DFT results

DFT (LDA) gives RuPtNi6 [Pmm2] (remark: another spin order may be lower) a net magnetic moment of 3.10 μB per formula unit.
DFT-r2SCAN gives SrCa3Lu8O16 [Pmc21, no. 26] a net magnetic moment of 0.00 μB per formula unit.
HSEsol gives CsCdAuS2 [Cmme, no. 67] a net magnetic moment of 0.00 μB per formula unit.
DFT-r2SCAN gives magnesium orthotellurate (Mg3TeO6) [R-3, no. 148] a net magnetic moment of 0.00 μB per formula unit.
DFT-PBE gives Ti3Rh5 [Cmmm, no. 65] a net magnetic moment of 0.00 μB per formula unit.
DFT-PBEsol gives Mn2SeTe [R-3m, no. 166] a net magnetic moment of 0.00 μB per formula unit.
rev-vdW-DF2 gives nitrosonium hexafluorophosphate ((NO)(PF6)) [R3, no. 146] a net magnetic moment of 0.00 μB per formula unit.
DFT-r2SCAN predicts that Cs2OsCdH6 [Fm-3m, no. 225] has a net magnetic moment of 0.00 μB per formula unit.